First-principles data

Cu₃S₈V₄ (Cm) by DFT (r2SCAN) -> unit cell volume 505.2 Å³, number of atoms in the cell 30
Be₃Mn₅Si₇ (Fmm2) by DFT (r2SCAN) -> unit cell volume (60 atoms) 625.8 Å³
MgPd (R-3m) by DFT (r2SCAN) -> unit cell volume (hexagonal axes) 93.95 Å³, number of atoms in the cell 6
α-zirconium monosilicide (Pnma) by DFT (r2SCAN) -> unit cell volume 141.3 Å³, number of atoms in the cell 8
CFeMoSi₂Y₂ (Cm) by HSE12+SOC -> unit cell volume 227.5 Å³, number of formula units Z 2
SrZn5 (P6/mmm) by DFT (r2SCAN) -> unit cell volume 109.1 Å³, number of atoms in the cell 6, volume per atom 18.19 Å³
Remeika phase Rh₄Sn₁₃Sr₃ by DFT (r2SCAN) -> unit cell volume 960.0 Å³, number of atoms in the cell 40
Co₃FeNi₃Pt (P4mm) by PET-OMat-S (machine-learned potential) -> unit cell volume (Z = 1) 92.80 Å³
Li2CaMgCl6 (R3) by DFT (PBEsol) -> unit cell volume (hexagonal axes) 632.0 Å³, number of atoms in the cell 30
O₉Pr₃Re₂ (P-1) by DFT (r2SCAN) -> unit cell volume (Z = 2) 380.8 Å³
CuZrF₆ (copper(II) hexafluorozirconate) (I4/m) by DFT (PBEsol) -> unit cell volume 256.6 Å³, number of atoms in the cell 16
GeMgO₆Te (P312) by DFT (r2SCAN) -> unit cell volume (Z = 1) 89.64 Å³
AsIMg₂ (R3m) by SevenNet-l3i5+D3(BJ) (machine-learned potential) -> unit cell volume (hexagonal axes, 12 atoms) 355.7 Å³
AlCuInLiSTe₃ (P1) by hybrid DFT (HSE06) -> unit cell volume (8 atoms) 219.5 Å³, volume per atom 27.44 Å³
B₆BrK₃O₁₀ (R3m) by DFT (r2SCAN) -> unit cell volume (hexagonal axes, 60 atoms) 787.2 Å³
Ag₄AuSn (Amm2) by DFT (PBEsol) -> unit cell volume 213.8 Å³, number of atoms in the cell 12